Calculated properties

With r2SCAN+rVV10, we obtain for 1T-PtS2 (P-3m1) a unit-cell volume (3 atoms) of 56.04 Å³.

Calculations on TaSiGe (P3$_{2}$12) with DFT-PBEsol yield a unit-cell volume (Z = 3) of 135.4 Å³ and a volume per atom of 15.04 Å³.